{"formula": "CrO₆Sc₃", "sg": "R-3", "xc": "r2SCAN+U and HSE06", "high-frequency dielectric constant ε∞": 4.13, "ionic contribution to the dielectric constant": 8.89, "refractive index (RI)": 2.03, "double refraction": 0.021, "R (below Eg)": 0.116, "electronic polarizability [Å³ per formula unit]": 13.8}
{"formula": "B₄BaS₇", "sg": "Pmn2₁", "case": "(010) slab", "xc": "r²SCAN", "surface ionization energy [eV]": 5.10}
{"formula": "GaLaRh₂Si", "sg": "P4/nmm", "xc": "r²SCAN", "reflectivity at 450 nm [%]": 49, "reflectivity at 550 nm [%]": 47, "reflectivity at 633 nm [%]": 50, "reflectivity at 650 nm [%]": 51}
{"formula": "BaNaO₉P₃", "sg": "P2₁2₁2₁", "case": "F_O defect, Wyckoff 4a (0.01, 0.06, 0.93), at the chemical potential limit that most favors the defect", "xc": "r2SCAN with HSE06 band edges", "formation energy (charge +1, Fermi level at VBM) [eV]": -2.84, "formation energy (charge 0, Fermi level at VBM) [eV]": 2.46, "formation energy (charge -1, Fermi level at VBM) [eV]": 6.37}
{"formula": "Al₄GaNP₄", "sg": "Imm2", "case": "uniaxial strain ∥ [001]: +1%", "xc": "PBEsol", "electron effective mass [m0]": 0.19}
{"formula": "C10H10Br2CdN2", "sg": "Pnnm", "xc": "r2SCAN+rVV10", "crystal density [g/cc]": 2.37}
{"formula": "HfIn₂Mg", "sg": "P4/mmm", "xc": "r²SCAN", "average partial charge on magnesium by Bader partitioning [e]": 1.50, "average partial charge on hafnium by Bader partitioning [e]": 0.76, "average partial charge on indium by Bader partitioning [e]": -1.13}
{"formula": "Ca₅Se₄Te", "sg": "I4/m", "xc": "r2SCAN+rVV10 and r2SCAN", "Fröhlich polaron coupling constant for holes": 1.58, "hole polaron binding energy [meV]": 50, "hole-polaron mass m_pol [m0]": 0.83, "effective LO phonon energy ħω_LO [meV]": 31}
{"formula": "Ge₄Ni", "sg": "P4/nbm", "case": "(101) slab, thickness t = 7.6 Å", "xc": "WC", "work function [eV]": 4.34}
{"formula": "Cd₂H₂O₆S", "sg": "C2/c", "case": "Li_Cd defect", "xc": "HSE06", "remark": "further charges may be stable", "(0/-) CTL above the VBM [eV]": 0.70, "(0/-) CTL below the CBM [eV]": 3.87}
{"formula": "Bi₄Nd₅Te", "sg": "I4/m", "case": "neutral V_Te defect", "xc": "r2SCAN+rVV10", "remark": "4f moments left out", "change in net spin moment caused by a single vacancy [Bohr magnetons]": 0.00}
{"formula": "Rb2PdF6", "sg": "Fm-3m", "case": "interstitial H, in the growth that favours it most", "xc": "r2SCAN with HSE06 band edges", "formation energy (charge +1, Fermi level at VBM) [eV]": -1.51, "formation energy (charge 0, Fermi level at VBM) [eV]": 0.86, "formation energy (charge -1, Fermi level at VBM) [eV]": 4.57}
{"formula": "Ba₂O₆TiZr", "sg": "Fm-3m", "case": "Zr_Ba defect", "xc": "r2SCAN with HSE06 band edges", "remark": "further charges may be stable", "(2+/+) CTL above the VBM [eV]": 3.68}
{"formula": "Al₆AuEu", "sg": "P4/mmm", "xc": "r²SCAN", "heat of formation [eV/atom]": -0.38}
{"formula": "FeLaO₆SnSr", "sg": "Pc", "xc": "r2SCAN+U", "principal component of the electric field gradient at the strontium site [×10²¹ V/m²]": -4.91, "strontium electric field gradient (EFG) asymmetry parameter": 0.47, "absolute value of the nuclear quadrupole coupling constant of strontium [MHz]": 36.2, "Sr NQR frequency ν_NQR (highest line) [MHz]": 5.92, "principal component of the electric field gradient at the lanthanum site [×10²¹ V/m²]": -11.0, "lanthanum electric field gradient (EFG) asymmetry parameter": 0.33}
{"formula": "In₂O₆SbSc", "sg": "R3", "case": "superlattice, 1/1 stacking", "xc": "mBJ", "remark": "doubtful", "reciprocal of the direction-averaged inverse hole effective mass [m0]": 3.193}